Simulation summary

According to DFT (r2SCAN), the (110) intermetallic Fe3Co surface (P4/mmm, no. 123) (FeCo-terminated, with 2 Fe beneath) has a work function of 3.7 eV.
At the DFT (r2SCAN) level, the (101) intermetallic Ca3Ga4 surface (Immm, no. 71) (Ca-terminated, with Ca and Ga beneath) shows a work function of 2.4 eV.
At the DFT (r2SCAN) level, the (010) surface plane of yttrium silicide (Y5Si4) (Pnma, no. 62) (Si-terminated, with Y beneath) shows a work function of 4.5 eV.
According to DFT (r2SCAN), the (100) intermetallic PtHg2 surface (P4/mmm, no. 123) (Hg-terminated, with PtHg beneath) has a work function of 4.4 eV.
According to DFT (r2SCAN), the (10-11) surface plane of tantalum nitride (Ta7N9) (P321, no. 150) has a work function of 3.6 eV.
At the DFT (r2SCAN) level, the (010) surface plane of silver bismuth cadmium oxide (Ag3BiCd2O6) (C2/m, no. 12) (Cd-terminated, with AgO2 beneath) shows a work function of 5.1 eV.
According to DFT (PBEsol), the (110) surface of Sc2HfCu (P4/mmm) (4.4 Å film) has a work function of 3.3 eV.
According to HISS, the (010) surface plane of palladium germanide (Pd3Ge) (Pnma, no. 62) (film thickness 7.8 Å) has a work function of 4.3 eV.
At the DFT (r2SCAN) level, the (210) simple cubic BaBiO3 surface (terminated by a half layer of BiO2, with BaO beneath) shows a work function of 4.2 eV.
According to DFT (r2SCAN), the (0001) surface of WFeP8 (P-31c) (ending in Fe over P) has a work function of 4.1 eV.
At the DFT (r2SCAN) level, the (001) intermetallic V2MnRu surface (P4/mmm, no. 123) (terminated by a half layer of Ru, with V beneath) shows a work function of 3.7 eV.
At the DFT (r2SCAN) level, the (001) intermetallic MnIr2 surface (Cm, no. 8) (Ir-terminated, with Mn beneath) shows a work function of 4.9 eV.
According to DFT (PBEsol), the (001) surface of Sc3Se2S (Immm) (5.7 Å film) has a work function of 3.2 eV.
According to DFT (r2SCAN), the (100) surface plane of strontium copper gallium nitride (SrCuGaN) (P4/nmm, no. 129) (film thickness 11.2 Å) has a work function of 2.7 eV.
At the r2SCAN+SOC level, the (110) surface of Ba5Ga (P4/mmm) (8.8 Å film) shows a work function of 2.4 eV.
According to r2SCAN+D3(BJ), the (100) surface of Li4CuNCl2 (Immm) (5.4 Å film) has a work function of 3.4 eV.
According to r2SCAN+rVV10, the (100) intermetallic Ni2AuIn2 surface (P4/mbm, no. 127) (film thickness 6.9 Å) (remark: doubtful: the k-mesh, or the interpolation on it, may be too coarse) has a work function of 4.3 eV.
According to DFT (r2SCAN), the (10-11) surface of TiW2AlC2 (P63/mmc) (ending in Al (out of AlC) over W, W, C (out of AlC), Ti, C, AlC and W) has a work function of 4.0 eV.
At the SG4 level, the (10-10) intermetallic Sc3NiAl5 surface (P-62m, no. 189) (film thickness 11.6 Å) shows a work function of 3.7 eV.
At the DFT (r2SCAN) level, the (10-11) intermetallic Pt2ZrAl surface (P63/mmc, no. 194) (Zr-terminated, with Pt beneath) shows a work function of 3.6 eV.
At the DFT (r2SCAN) level, the (001) surface plane of nickel germanide (Ni3Ge) (I4/mmm, no. 139) (terminated by 2 Ni, with NiGe beneath) shows a work function of 4.9 eV.
At the DFT (r2SCAN) level, the (001) intermetallic Sc2NiCuGa4 surface (Amm2, no. 38) (Sc-terminated, with 2 Ga and Cu beneath) shows a work function of 3.6 eV.
At the DFT (r2SCAN) level, the (010) surface of YPd2Ge (Pnma) (ending in half a plane of Pd over Pd) shows a work function of 4.2 eV.
According to DFT (r2SCAN), the (10-10) surface plane of manganese aluminum silicide (MnAl6Si2) (P-62m, no. 189) has a work function of 4.0 eV.
At the r2SCAN+rVV10 level, the (10-1) surface plane of magnesium hafnium sulfide (MgHf3S6) (C2/m, no. 12) shows a work function of 3.9 eV.
At the DFT (r2SCAN) level, the (0001) surface plane of calcium tantalum nitride (Ca3Ta4N8) (R-3m, no. 166) shows a work function of 2.8 eV.
At the r2SCAN+rVV10 level, the (001) surface plane of yttrium thorium nitride (Y2ThN) (Immm, no. 71) shows a work function of 3.2 eV.
At the DFT (r2SCAN) level, the (10-12) surface of NiPtIrO6 (P-31c) (ending in 2 O over 2 O and PtIr) shows a work function of 6.2 eV.
At the DFT (PBEsol) level, a (110)-cut slab of intermetallic Rh5CoAl4 (thickness ≈ 8 Å, Cu substituted for the outermost Al) shows a work function of 5.0 eV.
At the HSE12s level, a 2D form of GeGa2Se4 (remark: doubtful: this k-mesh is coarse for a metal) shows a work function of 5.4 eV.
At the r2SCAN+rVV10 level, the (010) surface plane of anilite (Cu7S4) shows a work function of 5.4 eV.
According to r2SCAN+rVV10, the (221) surface plane of thorium ruthenium carbide (ThRu3C) (Pm-3m, no. 221) has a work function of 4.0 eV.